With r2SCAN, we obtain for interstitial iron in SrGd2O4 in Pnma, #62 a binding energy E_b of one inserted Fe atom of -4.39 eV, a ΔV on adding one Fe atom of 22.5 Å3 and a net cell magnetic moment change ΔM for one added Fe atom of 2 μ_B.
With GAM, we obtain for SrNiZnGe2 in F222 a calculated energy gap of 0.0 eV.